## Sc2Hf2C3 [C2/m, monoclinic]
r2SCAN results
intraband plasma frequency: 2.44 eV
Fermi-surface rms average of vF: 2.67 ×10⁵ m/s
figure of merit ρ0λ: 25.2 ×10⁻¹⁶ Ω m²
ħω_p,min: 1.87 eV
maximum plasma energy ħω_p: 2.84 eV
ρλ along the most favorable axis: 19.8 ×10⁻¹⁶ Ω m²

## C22H14 [P21, monoclinic], N dopant on a C site, Wyckoff site 2a, x = 0.4, y = 0.46, z = 0.58
r2SCAN+rVV10 with HSE06 band edges results
ε(+/0) − Ev: 1.19 eV
Ec − ε(+/0): 1.77 eV

## KRe4O8F13 [C2, monoclinic]
r2SCAN+rVV10 results
mean Bader charge on potassium atoms: 0.92 e
mean Bader charge on rhenium atoms: 3.21 e
mean Bader charge on oxygen atoms: -0.69 e
mean Bader charge on fluorine atoms: -0.63 e

## Zr2Pb [I4/mmm]
r2SCAN+rVV10 results
net spin moment: 0.0 μB/atom

## NaInCr2O8 [C2/m, monoclinic]
PBEsol results
effective mass of electrons: 2.16 m_e

## Mn2FeGe [P4/mmm, tetragonal]
r2SCAN results
intraband plasma frequency: 2.67 eV
Fermi-surface rms average of vF: 2.45 ×10⁵ m/s
figure of merit ρ0λ: 18.8 ×10⁻¹⁶ Ω m²
ħω_p,min: 2.62 eV
maximum plasma energy ħω_p: 2.76 eV
ρλ along the most favorable axis: 15.9 ×10⁻¹⁶ Ω m²

## LiAl(PO4)(OH) [P-1, triclinic]
r2SCAN results
closest H–O contact distance: 0.97 Å
closest P–O contact distance: 1.53 Å
closest Al–O contact distance: 1.85 Å
closest Li–O contact distance: 1.97 Å

## RbSn(SO4)2 [P-3]
r2SCAN shifted to the HSE06 gap results
long-wavelength refractive index: 1.70
ion-clamped dielectric constant: 2.88
589 nm refractive index: 1.73
static electronic birefringence: 0.036
birefringence value (Δn) at λ = 589 nm: 0.042
energy at which direct absorption first reaches 1 per micrometre: 4.28 eV